First-principles data

With SevenNet-l3i5 (machine-learned potential), we obtain for Al4SiO4 (Cmc21, No. 36) a softest optical mode frequency at q = 0 (negative if unstable) of 89.06 cm⁻¹. Calculations on silicon on the aluminum site (Si_Al) in 4H-aluminum nitride (P63mc, No. 186) (Wyck. 2a, frac. coords. 0 0 0, most defect-favoring growth limit) with r2SCAN with HSE06 band edges (remark: further charges may be stable) yield a defect formation energy at mid-gap of -0.52 eV. With DFT (r2SCAN), we obtain for ZnYSi (P63/mmc, No. 194) a V/N of 19.5 Å^3/atom. With r2SCAN with HSE06 band edges, we obtain for Hf2Ga3 deposited on c-BN(110) (remark: this method failed its lab check) an electron injection barrier of 3.08 eV and a hole injection barrier of 2.70 eV. With r2SCAN + SOC, we obtain for valence-band holes in In4Bi2S9 (P21/m, No. 11) a max. power factor/τ (T = 300 K) of 5.6 ×10¹⁰ W/(m K² s) and a max. power factor/τ (T = 600 K) of 8.5 ×10¹⁰ W/(m K² s). With HSE06 + SOC, we obtain for n-type carriers in Ga3Ca3SbSi2O14 (P321, No. 150) a S at carrier concentration 1e+18 cm⁻³ and T = 900 K of -535 μV K⁻¹, a S at carrier concentration 1e+19 cm⁻³ and T = 900 K of -338 μV K⁻¹ and a S at carrier concentration 1e+20 cm⁻³ and T = 900 K of -156 μV K⁻¹. Calculations on Pt2Mo-type Ni2Mo with DFT (r2SCAN) yield a worst-axis ρ0λ of 12.9 ×10⁻¹⁶ Ω m². With DFT (r2SCAN), we obtain for InGeO (R-3m) an enthalpy of formation of -0.77 eV per atom. Calculations on Fe on Mg's site in MgSeO3 (Pnma) (in the growth that favours it most) with r2SCAN with HSE06 band edges yield a defect formation energy of the -3 charge state for EF at the valence band edge of 14.79 eV and a defect formation energy of the -4 charge state for EF at the valence band edge of 18.49 eV. With r2SCAN+rVV10, we obtain for the cubic boron nitride (110)/hexagonal gallium nitride (11-20) interface an ideal work of separation of 0.844 J/m2, a d_min (film–substrate) of 1.56 Å and an interface dipole of 0.513 eV. Calculations on NpSrCsCl6 (P-31c, No. 163) with r2SCAN+U yield a first-neighbor distance r(Np–Cl) of 2.77 Å, a first-neighbor distance r(Sr–Cl) of 2.89 Å and a first-neighbor distance r(Cs–Cl) of 3.52 Å. Calculations on melt-quenched amorphous Ta0.54Ti0.36Si0.1O2.27 with r2SCAN+rVV10 (remark: a learned potential made the glass; this method failed its lab check; its conductivities tend to be low) yield an Allen–Feldman κ at 100 K of 0.367 W m-1 K-1, an Allen–Feldman κ at 150 K of 0.518 W m-1 K-1, an Allen–Feldman κ at 200 K of 0.630 W m-1 K-1, an Allen–Feldman κ at 250 K of 0.714 W m-1 K-1, an Allen–Feldman κ at 400 K of 0.859 W m-1 K-1 and an Allen–Feldman κ at 500 K of 0.908 W m-1 K-1. With r2SCAN+rVV10, we obtain for Bi4BaO6Br2 (I4/mmm, No. 139) a Vzz(Ba) of -27.6 ×10²¹ V/m², an electric field gradient asymmetry η at the barium nucleus of 0.00, a magnitude of CQ(Ba) of 158 MHz, a highest-frequency Ba NQR line of 78.9 MHz, a Vzz(Br) of -6.18 ×10²¹ V/m² and an electric field gradient asymmetry η at the bromine nucleus of 0.00. With DFT (r2SCAN), we obtain for Ga16Rh7Hf6 (Fm-3m, No. 225) a per-atom electron population of the occupied Ga(4p) states of 2.2 and a band center ε_4p − EF of occupied Ga states of -3.78 eV. With DFT (r2SCAN), we obtain for Al6Ir5Fe (Cmmm, No. 65) a reflectance at a wavelength of 450 nm of 40 %, a reflectance at a wavelength of 550 nm of 43 %, a reflectance at a wavelength of 633 nm of 45 % and a reflectance at a wavelength of 650 nm of 45 %. With r2SCAN+rVV10, we obtain for Rb2ReS4 (Pnma) a Re local moment of 0.45 μ_B.